chalcopyrite ZnGeAs2 [I-42d] / OFR2 / bulk modulus 68 GPa
Hf3S2Se2Te2 [C2/m] / r2SCAN+D3(BJ) / volume 26.8 Å³/atom
Sr2GaAlSe5 [Cmc21], fluorine replacing selenium, site 4a at 0 0.28 0.02 / r2SCAN+rVV10 with HSE06 band edges / transition level above valence band (+1/0) 2.24 eV / transition level below conduction band (+1/0) 0.03 eV
W2Mn3Si [P63/mmc] / r2SCAN+DMFT at 600 K with a fixed double counting, paramagnetic / paramagnet's gap by DMFT 0.0 eV / largest instantaneous local moment along one axis by DMFT 2.09 μB / paramagnet's largest lasting local moment along one axis by DMFT 0.88 μB
rutile GeO2 [P42/mnm], vacancy on the germanium sublattice, in the growth that favours it most / r2SCAN with HSE06 band edges / formation energy with Fermi level at valence band top (charge +1) 7.62 eV / formation energy with Fermi level at valence band top (charge 0) 8.74 eV / formation energy with Fermi level at valence band top (charge -3) 13.96 eV / formation energy with Fermi level at valence band top (charge -4) 16.52 eV
TaMnSe5 [P21/m], spins ferromagnetic / r2SCAN+rVV10 / volume 21.9 Å³/atom
ErFeB4 [Pbam] / r²SCAN / net moment without 4f moments 0.00 μB per formula unit
YSc2InO [P4/mmm] / r²SCAN / quadrupole coupling size (O) 0.550 MHz / highest NQR line (O) 0.165 MHz
Mg4ZnO5 [I4/m], +0.5% biaxial strain in the (100) plane / GGA-PBEsol / volume 9.5 Å³/atom
Nb2VSi2 [P4/mbm] / r²SCAN / unscreened plasma energy of free electrons 2.84 eV / lowest plasmon 20.20 eV / sunlight absorbed by an opaque piece 43 % / daylight through a 10 nm film 22 % / width of hyperbolic range 0.00 eV / mean interband ε2 from 800 to 2500 nm 45
BaMn2O3 [Immm] / r2SCAN+U / rms displacement at 298 K (O, a) 0.095 Å / rms displacement at 298 K (O, b) 0.087 Å / rms displacement at 298 K (O, c) 0.091 Å
double perovskite Ba2ScTaO6 [Fm-3m], barium-on-scandium antisite defect / r2SCAN with HSE06 band edges (remark: further charges may be stable) / transition level above valence band (+1/-1) 1.32 eV / transition level below conduction band (+1/-1) 3.34 eV
KTiPSe5 [C2/m] / r2SCAN+rVV10 / energy above hull 0.0 meV/atom / cohesive energy 3.75 eV/atom / density 3.87 g/cm³
Sr2MnPdO6 [R-3] / r2SCAN+U / bulk modulus 165 GPa
Mg2Ge2As3P [C2], holes / r2SCAN with spin–orbit coupling / Seebeck coefficient at 600 K (doping 1e+18 per cm³) 567 μV/K / Seebeck coefficient at 600 K (doping 1e+19 per cm³) 375 μV/K / Seebeck coefficient at 600 K (doping 1e+20 per cm³) 215 μV/K / Seebeck coefficient at 600 K (doping 1e+21 per cm³) 98 μV/K
Sc2SnSb [Cmcm] / r²SCAN / net magnetic moment 0.00 μB/atom
(11-20)-oriented Hf2CSe surface [R3m], 6.8 Å film / HSE03 (remark: doubtful: it includes the strain energy of another functional's geometry) / surface energy 2.19 J/m2
RbAgO2 [Pmmm] / vdW-DF-C09 / volume 16.7 Å³/atom
Hf2CrPt9 [P4/mmm] / r²SCAN / net magnetic moment 0.27 μB/atom
Pb2Fe2OS2F2 [I4/mmm] / PET-OMat-S (machine-learned potential) / volume 17.3 Å³/atom
Ba2BiI [R-3m] / r2SCAN+rVV10 shifted to the HSE06 gap / refractive index at long wavelengths 2.60 / electronic permittivity 6.74 / refractive index at 589 nm 3.01 / birefringence at long wavelengths 0.037 / birefringence at 589 nm 0.042 / onset of direct absorption at 1 per μm 1.48 eV
AcAuSbH [P3m1] / r²SCAN / bulk over shear modulus 1.79 / longitudinal sound speed 3.51 km/s / transverse sound speed 1.99 km/s / mean sound speed 2.21 km/s / Debye temperature 233 K / minimum lattice thermal conductivity 0.52 W/(m K)
Sn2Se3S [Pmn21] / r2SCAN+rVV10 / hole mass (along a) 0.31 m_e / hole mass (along c) 1.4 m_e / hole mass (along b) 4.4 m_e
Mg3Ag2Au2 [C2/m] / r²SCAN / states at Fermi level with spin-orbit coupling 0.28 per eV per atom